crystal & symmetry & theory & work function Φ [eV] \\
\hline
(100) cubic LaPd4Au surface & F-43m, no. 216 & DFT (r2SCAN) & 4.54 \\